Within HSE06, the Y_Zr-Sc_Hf complex in ordered Hf0.5Zr0.5O2 (space group Pc) (an ordered alloy) (remark: the host may rearrange around Sc_Hf–Y_Zr(+1); the host may rearrange around Sc_Hf(+1)) is found to have a binding energy of the complex for Sc_Hf^+ + Y_Zr^0 → (Sc_Hf-Y_Zr)^+ (> 0 is attractive) of 0.92 eV.